[r²SCAN] MnFeAl2 [Pmmm, No. 47]: shear modulus = 79.7 GPa, Young's modulus = 194 GPa, Poisson ratio = 0.22, density = 5.16 g/cm³, hydrostatic bulk modulus = 115 GPa, universal anisotropy index = 1.1
[r²SCAN] ordered Rb3.5Na0.5ZnO3 [P-1, No. 2]: shear modulus = 11.7 GPa, Young's modulus = 31.1 GPa, Poisson ratio = 0.33, density = 4.18 g/cm³, hydrostatic bulk modulus = 29.8 GPa, universal anisotropy index = 1.1
[r²SCAN+rVV10] RbCu2Br3 [Cmcm]: shear modulus = 8.9 GPa, Young's modulus = 23.3 GPa, Poisson ratio = 0.31, density = 4.62 g/cm³, hydrostatic bulk modulus = 18.1 GPa, universal anisotropy index = 1.4
[r²SCAN+rVV10] MgAs2Cl2 [P-3m1, No. 164]: shear modulus = 16 GPa, Young's modulus = 40 GPa